Formula; Space group; Method; Result
FeAs2O; Pmc21, no. 26; r²SCAN+rVV10; formation energy -0.44 eV per atom
half-Heusler YNiSb; -; WC; theoretical smallest direct gap 1.243 eV